First-principles data

Crystal, Symmetry, Method, Bulk modulus [GPa]
BiPtTe, No. 198, r2SCAN meta-GGA, 95
Ni9GaSi2, No. 123, r2SCAN meta-GGA, 227
Sr2Mg5As3N2, No. 139, r2SCAN meta-GGA, 68
Ba2ZnBiAs, No. 36, r²SCAN+rVV10, 37
Ti3Pd4P4, No. 6, r2SCAN meta-GGA, 156
high-temperature Y(BH4)3, -, r2SCAN meta-GGA, 32
CaTi3O7, Pnma, r2SCAN meta-GGA, 47
HfAuAl, P-6m2, r2SCAN meta-GGA, 146
Y6Rh2AuTe3, No. 12, r²SCAN+rVV10, 69
La3GeN, Pm-3m, r²SCAN+rVV10, 79
CuAu-ordered In0.5Ga0.5P, No. 115, r2SCAN meta-GGA, 77
NbRuRhPd, No. 47, r2SCAN meta-GGA, 261
LiAlH4, Cmmm, r2SCAN meta-GGA, 39
MgZrN2, I41/amd, r²SCAN+rVV10, 202
Ba5Al2As6, Pbam, r²SCAN+rVV10, 42
BaNdFe2O5, Pmma, r²SCAN+U, 136